Calculated properties

FeRh [No. 129] by DFT (r2SCAN) -> unit cell volume 160.6 Å³, number of atoms in the cell 12
alpha-Ta by DFT (PBEsol) -> unit cell volume (2 atoms) 35.34 Å³
FeNi₅Pt₆ [No. 65] by DFT (r2SCAN) -> cell volume V 318.0 Å³, number of formula units Z 2
GdFe3(BO3)4 [R32] by PBE0 -> unit-cell volume (hexagonal axes, Z = 3) 601.2 Å³, volume per atom 10.02 Å³
Co₂Hf₅O₁₂ [No. 12] by DFT (PBE) -> unit cell volume (38 atoms) 506.5 Å³
Ge₂NiRuSc [No. 119] by DFT (PBEsol) -> volume of the conventional unit cell (Z = 2) 155.4 Å³
Al₅Co₂ [No. 194] by HSEsol -> cell volume 367.9 Å³, number of atoms in the cell 28
NiRu [No. 166] by DFT (PBE) -> unit cell volume (hexagonal axes) 74.94 Å³, number of atoms in the cell 6
Mg3Sb2O8 [R-3m] by r2SCANh -> unit cell volume (hexagonal axes) 461.1 Å³, number of formula units Z 3
AlMgSc₂ [No. 225] by MACE-MPA-0 (machine-learned potential) -> conventional cell volume (Z = 4) 337.5 Å³
Hg3ZnS2Te2 [Amm2] by PET-MAD-S 1.6+D3(BJ) (machine-learned potential) -> cell volume 452.3 Å³, number of formula units Z 2
In [No. 139] by DFT-LDA -> conventional cell volume (2 atoms) 48.29 Å³
Mn₂VZn [No. 225] by DFT (r2SCAN) -> cell volume V (16 atoms) 222.4 Å³
O₅Os₂ [No. 12] by HSE03 -> cell volume V 177.9 Å³, number of formula units Z 2
Ru₂Ta₃ [No. 166] by DFT (PBEsol) -> cell volume V (hexagonal axes) 474.6 Å³, number of atoms in the cell 30
Ge₂Mn₆Si [No. 189] by DFT (PBEsol) -> unit-cell volume 116.1 Å³, number of formula units Z 1